Computed values

r2SCAN meta-GGA run on Fe6PtRh (No. 123) finished: nearest neighbours (Fe–Fe) = 2.54 Å, nearest neighbours (Fe–Rh) = 2.54 Å, nearest neighbours (Fe–Pt) = 2.57 Å
r2SCAN meta-GGA run on BaMgO2 (Cmcm) finished: formation energy = -2.79 eV per atom
r2SCAN meta-GGA run on Al5As3Bi3In (No. 156) finished: shear modulus (Hill average) = 30.15 GPa, Young's modulus (Hill average) = 76.19 GPa, elastic constant C11 = 98.27 GPa, elastic constant C12 = 35.05 GPa, elastic constant C13 = 26.99 GPa, elastic constant C33 = 108.7 GPa
DFT (PBEsol) run on Ge3N8Si2Sn (No. 166) finished: volume = 9.9 Å³ per atom
r2SCAN+rVV10 with HSE06 band edges run on As3SbSe6 (No. 11), Se self-interstitial, optimal growth conditions for forming the defect finished: formation energy with Fermi level in mid gap = 1.46 eV
r2SCAN meta-GGA run on IrNi3Y3 (No. 63) finished: states at Fermi level with spin-orbit coupling = 0.63 per eV per atom, cohesive energy with spin-orbit coupling = 5.10 eV/atom
DD-RSH-CAM run on β-P2Zn, Ge-on-P substitution, atomic position 4e: 0.08, 0.74, 0.89 finished: zero phonon line (hole capture at charge -1) = 1.01 eV, relaxation energy (hole capture at charge -1) = 0.18 eV, mean phonon energy (hole capture at charge -1) = 29 meV, lower bound on the Huang Rhys factor (hole capture at charge -1) = 6.1, classical barrier to nonradiative capture (hole capture at charge -1) = 0.97 eV, emission peak if radiative (hole capture at charge -1) = 0.83 eV
r2SCAN meta-GGA run on CHfTi (No. 12) (remark: metallic, and in good metals electrons carry most of the heat) finished: bulk over shear modulus = 2.09, longitudinal sound speed = 5.06 km/s, transverse sound speed = 2.73 km/s, mean sound speed = 3.05 km/s, Debye temperature = 369 K, minimum lattice thermal conductivity = 0.97 W/(m K)